Task: estimate the PET-OMat-S (machine-learned potential) result for hcp Co (uniaxial strain ∥ [1$\bar{1}$00]: +2%, transverse dimensions constant) (remark: without LO-TO splitting).
Answer: maximum zone-center phonon frequency (no LO-TO splitting) 258 cm-1

Q: What does HSE06+D3(BJ) give for orthorhombic SiCl$_{3}$Br in #31 (remark: without LO-TO splitting)?
A: The maximum zone-center phonon frequency (no LO-TO splitting) is 609 cm-1.

Task: estimate the DFT (PBEsol) result for Ba2LaRuO6 in R-3 (-0.75% biaxial strain in the (0001) plane) (remark: not the ground state; without LO-TO splitting).
Answer: maximum zone-center phonon frequency (no LO-TO splitting) 738 cm-1

Q: What does r²SCAN+rVV10 give for rhombohedral Pt$_{2}$Se$_{3}$ in #166 (remark: without LO-TO splitting)?
A: The maximum zone-center phonon frequency (no LO-TO splitting) is 229 cm-1.

Task: estimate the DFT (PBEsol) result for orthorhombic Cu$_{2}$SiSe$_{2}$Te in #44 (remark: without LO-TO splitting).
Answer: maximum zone-center phonon frequency (no LO-TO splitting) 404 cm-1

Q: What does PET-MAD-S 1.6 (machine-learned potential) give for orthorhombic Zn$_{6}$SeTe$_{5}$ in #25 (remark: without LO-TO splitting)?
A: The maximum zone-center phonon frequency (no LO-TO splitting) is 211 cm-1.

Task: estimate the SOGGA result for tetragonal CdRb$_{2}$Cl$_{2}$Br$_{2}$ in #139 (remark: without LO-TO splitting).
Answer: maximum zone-center phonon frequency (no LO-TO splitting) 245 cm-1

Q: What does Stillinger-Weber (force field) give for orthorhombic ordered Cd$_{0.5}$Zn$_{0.5}$S$_{0.75}$Se$_{0.25}$ in #35 (remark: without LO-TO splitting)?
A: The maximum zone-center phonon frequency (no LO-TO splitting) is 436 cm-1.

Task: estimate the HSEsol result for orthorhombic Ag$_{2}$S$_{3}$ in #43 (remark: without LO-TO splitting).
Answer: maximum zone-center phonon frequency (no LO-TO splitting) 489 cm-1

Q: What does r²SCAN+D3(BJ) give for rhombohedral AlBiSe$_{3}$ in #160 (remark: without LO-TO splitting)?
A: The maximum zone-center phonon frequency (no LO-TO splitting) is 323 cm-1.

Q: What does r²SCAN+rVV10 give for AgIn2AsSe2 in I-4m2 (remark: without LO-TO splitting)?
A: The maximum zone-center phonon frequency (no LO-TO splitting) is 223 cm-1.

Q: What does DFT (r2SCAN) give for rhombohedral ordered MgHf$_{0.5}$Ti$_{0.5}$O$_{3}$ in #146 (uniaxial strain ε = -0.75% along [0001]) (remark: without LO-TO splitting)?
A: The maximum zone-center phonon frequency (no LO-TO splitting) is 775 cm-1.